r2SCAN meta-GGA run on amorphous Al59Sc20Si16Sr5 oxide (remark: a learned potential made the glass) finished: theoretical Eg including tail states = 4.362 eV
HSE06 hybrid DFT run on amorphous SiYSrOxNy (Si:Y:Sr = 52:25:23, O:N = 95:5) (remark: a learned potential made the glass) finished: theoretical Eg including tail states = 5.021 eV
r2SCAN meta-GGA run on amorphous Al0.5N0.5 (remark: a learned potential made the glass) finished: theoretical gap including band-tail states = 2.77 eV
HSE06 hybrid DFT run on amorphous Si81Ta14Y5 oxide (remark: a learned potential made the glass) finished: theoretical Eg including tail states = 5.436 eV